Task: estimate the r2SCAN result for SrAg2P4O12 in P4/nbm.
Answer: highest polar longitudinal frequency 1331 cm-1

Q: What does r2SCAN give for monoclinic barium yttrium oxide (Ba$_2$Y$_2$O$_5$) in C2/m, #12?
A: The mean phonon frequency (Ba) is 111 cm-1, the mean phonon frequency (Y) is 190 cm-1 and the mean phonon frequency (O) is 336 cm-1.

Q: What does r2SCAN+rVV10 give for rhombohedral As1 Ba8 Br4 P3 in R$\bar{3}$m, #166?
A: The hole mass (in the ab plane) is 3.5 m_e and the hole mass (along c) is 9.6 m_e.

Q: What does r2SCAN give for monoclinic ordered Ta$_{0.5}$Nb$_{1.5}$Se in C2/m, #12?
A: The interband ε2 (0.5 eV) is 82, the interband ε2 (0.75 eV) is 51, the interband ε2 (1 eV) is 40, the interband ε2 (1.25 eV) is 31, the interband ε2 (1.5 eV) is 27 and the interband ε2 (2 eV) is 21.

Task: estimate the r2SCAN+rVV10 result for triclinic cesium lithium niobium sulfide (Cs$_2$LiNbS$_4$) in P$\bar{1}$, #2.
Answer: bulk over shear modulus 2.17, longitudinal sound speed 3.10 km/s, transverse sound speed 1.66 km/s, mean sound speed 1.85 km/s, Debye temperature 177 K and minimum lattice thermal conductivity 0.37 W/(m K)

Task: estimate the r2SCAN result for DyIrIn in P-62m.
Answer: colour CIELAB (L*) 74, colour CIELAB (a*) 4, colour CIELAB (b*) -4 and colour CIELAB (C*) 6

Task: estimate the r2SCAN result for monoclinic La1 O6 Sb1 Sr2 in P2$_1$/c, #14.
Answer: nearest neighbours (Sb–O) 2.00 Å, nearest neighbours (La–O) 2.37 Å and nearest neighbours (Sr–O) 2.52 Å

Q: What does PBEsol give for tetragonal TiCuAl$_6$ intermetallic in P4/mmm, #123?
A: The volume is 15 Å³ per atom.

Q: What does r2SCAN give for Ni3Cu2Ga2 in C2/m?
A: The quadrupole coupling size (Ga) is 17.4 MHz and the highest NQR line (Ga) is 8.73 MHz.

Task: estimate the r2SCAN+U result for monoclinic copper nickel fluoride (CuNiF$_4$) in P2$_1$/c, #14.
Answer: rms displacement along one axis at 0 K (Cu) 0.041 Å, rms displacement along one axis at 0 K (Ni) 0.040 Å and rms displacement along one axis at 0 K (F) 0.062 Å

Task: estimate the HSE06 result for rhombohedral Mg4 O7 Te1 in R3, #146.
Answer: hole mass (harmonic mean over directions) 2.583 m_e

Task: estimate the r2SCAN+rVV10 result for a (001) slab of orthorhombic Ba1 P4 Te2 in Pnma, #62 (top layer P, then P and BaTe, from the bulk band edges).
Answer: surface electron affinity 3.8 eV

Task: estimate the r2SCAN+rVV10 result for trigonal F2 O6 Pd1 S2 in P$\bar{3}$, #147.
Answer: energy above hull 0.0 meV/atom, cohesive energy 4.06 eV/atom and density 3.40 g/cm³

Q: What does PBEsol give for a (100) slab of tetragonal SrIr$_2$In$_2$ intermetallic in P4/nmm, #129 (4.5 Å thick layer)?
A: The density of states within about 0.2 eV of the Fermi level is 0.582 states/eV per atom.

Task: estimate the r2SCAN result for orthorhombic YCuIn$_4$ intermetallic in Cmcm, #63.
Answer: mean Bader charge (Y) 1.57 e, mean Bader charge (Cu) -0.53 e and mean Bader charge (In) -0.26 e

Task: estimate the r2SCAN with HSE06 band edges result for Ru on InAlAs2(110) (remark: this method failed a lab check: a barrier's change between two contacts on one III–V crystal; this method failed a lab check: a barrier's change between two nitrides or other such compounds on Si or Ge).
Answer: electron barrier 0.20 eV and hole barrier 1.16 eV